Simulation summary

[PBEsol] Y2Mo3Sn4 [Immm, no. 71]: volume of the conventional unit cell (Z = 4) = 791.6 Å³, volume per atom = 21.99 Å³
[SOGGA] TiZnNi6 [Cmmm, no. 65]: volume of the conventional unit cell (16 atoms) = 176.7 Å³
[PBEsol] Zr3Cu2 [I4/mmm, no. 139]: volume of the conventional unit cell (10 atoms) = 178.5 Å³, volume per atom = 17.85 Å³
[r2SCAN+rVV10] GeSe [Cmcm]: volume of the conventional unit cell = 210.2 Å³, number of atoms in the cell = 8, volume per atom = 26.27 Å³